First-principles data

LuMn2Ge2 (I4/mmm), (100) surface, 7.7 Å film by PBEsol -> magnetic moment 0.81 μB per atom
tetragonal Ca$_{5}$Si$_{3}$F (#140) by r2SCAN -> magnetic moment 0.11 μB per atom
triclinic silver ditungstate (Ag$_{2}$W$_{2}$O$_{7}$) (#2) by r2SCAN+rVV10 -> magnetic moment 0.00 μB per atom
monoclinic Y$_{6}$Mg$_{2}$C (#12) by r2SCAN -> magnetic moment 0.00 μB per atom